Computed values

r²SCAN+rVV10 predicts that monoclinic Ba3Sb4O in P21/c has a mh* (4° from a*) of 0.62 m_0, a mh* along b of 0.72 m_0 and a hole mass 4° off the c-axis of 1.9 m_0.

r²SCAN+rVV10 predicts that triclinic C6H5BKN3 in P-1 has a hole mass 3° off the (010) normal of 17 m_0 and a hole mass 6° off the c-axis of 42 m_0.

DFT-r2SCAN predicts that orthorhombic K3RuO3 in Cmcm has a hole effective mass along c of 7.5 m_0 and a mh* along b of 34 m_0.

r²SCAN+U+rVV10 gives Mo2O5 in Pmmn a mh* along a of 1.4 m_0 and a hole effective mass along c of 3.9 m_0.

DFT-r2SCAN predicts that monoclinic Na3GaCr2S6 in C2/m has a mh* along a of 1.3 m_0, a mh* along b of 1.6 m_0 and a hole effective mass mh* normal to the (001) plane of 11 m_0.

r²SCAN+rVV10 gives orthorhombic NaB3H8 in Pmmn a mh* along b of 1.4 m_0, a mh* along a of 1.9 m_0 and a hole effective mass along c of 5.0 m_0.

r²SCAN+rVV10 gives monoclinic Rb3NpSe4 in P2/c a hole effective mass along c of 1.8 m_0.

r²SCAN+rVV10 gives SrScInCl6 in P-31c a hole effective mass in the ab plane of 0.94 m_0 and a hole effective mass along c of 0.95 m_0.

DFT-r2SCAN predicts that Cs2GeP4O13 in P-1 has a hole effective mass at 5° from the a axis of 19 m_0.

r²SCAN+rVV10 gives monoclinic KTlPb2Cl8 in P2/m an effective hole mass 13° away from the [101] direction of 0.56 m_0, an effective hole mass 15° away from the [10−1] direction of 2.1 m_0 and a mh* along b of 2.4 m_0.

DFT-r2SCAN gives orthorhombic Ba4InTaO8 in Cmmm a mh* along a of 1.7 m_0, a hole effective mass along c of 2.5 m_0 and a mh* along b of 2.9 m_0.

r²SCAN+U predicts that tetragonal CrAsO4 in I41md has a hole effective mass in the ab plane of 4.2 m_0 and a hole effective mass along c of 6.8 m_0.

r²SCAN+rVV10 predicts that CsRbTlSb in Imm2 has a mh* along a of 0.53 m_0, a hole effective mass along c of 0.54 m_0 and a mh* along b of 2.4 m_0.

DFT-r2SCAN predicts that Cs3Al2F9 in P63/mmc has a hole effective mass in the ab plane of 9.2 m_0.

r²SCAN+rVV10 predicts that monoclinic Na2TlOsBr8 in P2/m has an effective hole mass 5° away from the [10−1] direction of 4.1 m_0, an effective hole mass 4° away from the [101] direction of 7.9 m_0 and a mh* along b of 15 m_0.

r²SCAN+rVV10 gives monoclinic SiP in C2/m a mh* along a of 0.33 m_0, a mh* along b of 1.1 m_0 and a hole effective mass mh* normal to the (001) plane of 22 m_0.

DFT-r2SCAN predicts that rhombohedral Sr2YBiO6 in R-3 has a hole effective mass in the ab plane of 2.8 m_0 and a hole effective mass along c of 2.4 m_0.

r²SCAN+rVV10 predicts that monoclinic AgInSeS in Cc has a hole effective mass at 24° from the normal to the ab plane of 0.35 m_0, a hole effective mass at 24° from the a axis of 0.99 m_0 and a mh* along b of 1.0 m_0.

DFT-r2SCAN predicts that RbAcHgO3 in P21/m has a hole mass 2° off the c-axis of 1.9 m_0, a mh* along b of 3.1 m_0 and a mh* (2° from a*) of 12 m_0.

r²SCAN+rVV10 gives monoclinic C9H9CrNO7 in Cc a hole effective mass at 6° from the normal to the ab plane of 21 m_0 and a hole effective mass at 6° from the a axis of 25 m_0.

r²SCAN+rVV10 gives CsKSiSe2S in C2/m a mh* along b of 3.1 m_0, a mh* (12° from a*) of 3.3 m_0 and a hole mass 12° off the c-axis of 5.6 m_0.

r²SCAN+rVV10 gives Rb4I3Br in Cmmm a hole effective mass along c of 1.9 m_0, a mh* along b of 7.2 m_0 and a mh* along a of 8.5 m_0.

r²SCAN+rVV10 gives trigonal AgInP2Se6 in P-31c a hole effective mass in the ab plane of 1.1 m_0 and a hole effective mass along c of 7.5 m_0.

DFT-r2SCAN gives hexagonal K6SrO4 in P63mc a hole effective mass in the ab plane of 17 m_0.